Computed values

We ran r²SCAN on sulvanite-type copper vanadium selenide and found that its cell volume (8 atoms) is 173.8 Å³.

We ran r2SCAN+rVV10 on CuLiAs (P4/nmm) and found that its cell volume (Z = 2) is 96.36 Å³.

When tellurobismuthite (bismuth telluride) is calculated with rev-vdW-DF2, the cell volume (hexagonal axes, Z = 3) is 523.4 Å³.

When Zr2KN3 (I4/mmm) is calculated with r2SCANh, the cell volume is 188.2 Å³, the number of atoms in the cell is 12 and the volume per atom is 15.68 Å³.

When Lu5Ge3 (P63/mcm) is calculated with SCAN, the cell volume is 356.8 Å³ and the number of formula units Z is 2.

When B4N3P (Cm) is calculated with GFN1-xTB (tight binding), the cell volume (16 atoms) is 118.8 Å³.

We ran vdW-DF2 on Mo2TaS5Se (P3m1) and found that its cell volume (Z = 1) is 189.3 Å³.

When SnHf4I4 (Ibam) is calculated with r2SCAN+rVV10, the cell volume (36 atoms) is 1109 Å³ and the volume per atom is 30.80 Å³.